Q: What does HSE06 give for orthorhombic CePaS3 [Pnma, #62]?
A: The calculated electronic band gap is 0.00 eV.

Task: estimate the HSE06 result for monoclinic C9H11BrN2O4 [P2_1, #4].
Answer: calculated electronic band gap 4.06 eV

Task: estimate the r²SCAN+rVV10 result for orthorhombic RbLiNpTe3 [Cmcm, #63].
Answer: calculated electronic band gap 0.95 eV

Task: estimate the HSE06 result for monoclinic Cm2SCl4 [C2/c, #15].
Answer: calculated electronic band gap 4.69 eV

Task: estimate the HSE06 result for monoclinic C4H7I2NS2 [Cc, #9] (+1.6% uniaxial deformation along [010]).
Answer: calculated electronic band gap 3.18 eV

Q: What does HSE06 give for tetragonal CsPb2F5 [I4/mmm, #139] (+1.6% uniaxial deformation along [100])?
A: The calculated electronic band gap is 4.82 eV.

Task: estimate the HSE06 result for SrAg3O4 [Pm-3n].
Answer: calculated electronic band gap 0.00 eV

Q: What does HSE06+D3(BJ) give for monoclinic AuNO2F6 [P2/m, #10] (under 0.5 GPa)?
A: The calculated electronic band gap is 4.33 eV.

Task: estimate the HSE06 result for NiAs-type NbS (-2.25% uniaxial deformation along [11-20], cell otherwise fixed).
Answer: calculated electronic band gap 0.00 eV

Q: What does HSE06 give for hexagonal VSe [P6_3/mmc, #194] (remark: not the ground state; doubtful)?
A: The calculated electronic band gap is 1.17 eV.

Q: What does HSE06 give for CaGeSiO5 [C2/c]?
A: The calculated electronic band gap is 5.73 eV.

Q: What does r2SCAN give for NaLiHgO2 [P4/nmm]?
A: The calculated electronic band gap is 2.56 eV.